Formula	Space group	Case	Functional	Λ_median of heat-carrying phonons [nm]	Median group velocity of heat-carrying phonons [km/s]	Median relaxation time τ of the heat carriers [ps]
ordered CrSe0.5S1.5	P3m1	temperature: 600 K	r2SCAN+rVV10	42	3.3	9.2
tungstic oxide (WO3)	P212121	temperature: 300 K	DFT-r2SCAN	17	2.8	5.0
PtCu4O5	P2/m	temperature: 600 K	DFT-r2SCAN	39	3.0	12
CoPt3O6	Cmmm	at 600 K	r2SCAN+U	46	2.9	14
NiBSe3	C2/m	temperature: 300 K	r2SCAN+rVV10	200	3.1	52